DFT results

Y2TaNbO8 (C222)
functional: MACE-MPA-0+D3(BJ) (machine-learned potential)
cell volume V (24 atoms): 361.2 Å³

Ta₄BC₃ (Cmcm)
functional: GGA-PBEsol
cell volume V (Z = 4): 353.0 Å³